Simulation summary

* NaAgGa2S4 (I-4): r2SCAN shifted to the HSE06 gap direct absorption onset at α = 1 μm⁻¹ 3.07 eV, calculated offset of the absorption onset above the band gap 0.13 eV, direct absorption onset at α = 10 μm⁻¹ 3.93 eV, α_direct at λ = 589 nm 0.00 per μm, ideal solar cell efficiency η (thickness L = 0.5 μm, direct absorption) 3.9 %
* BTON (BaTaO2N) (#99): r2SCAN shifted to the HSE06 gap direct absorption onset at α = 1 μm⁻¹ 3.74 eV, calculated offset of the absorption onset above the band gap 1.14 eV, direct absorption onset at α = 10 μm⁻¹ 4.76 eV, α_direct at λ = 589 nm 0.00 per μm, ideal solar cell efficiency η (thickness L = 0.5 μm, direct absorption) 0.7 %
* TlIn2GaF6 (#148): r2SCAN shifted to the HSE06 gap direct absorption onset at α = 1 μm⁻¹ 3.67 eV, calculated offset of the absorption onset above the band gap 0.25 eV, direct absorption onset at α = 10 μm⁻¹ 3.72 eV, α_direct at λ = 589 nm 0.00 per μm, ideal solar cell efficiency η (thickness L = 0.5 μm, direct absorption) 0.6 %
* YAgCdF6 (#102): r2SCAN shifted to the HSE06 gap direct absorption onset at α = 1 μm⁻¹ 4.99 eV, calculated offset of the absorption onset above the band gap 0.85 eV, direct absorption onset at α = 10 μm⁻¹ 7.73 eV, α_direct at λ = 589 nm 0.00 per μm, ideal solar cell efficiency η (thickness L = 0.5 μm, direct absorption) 0.0 %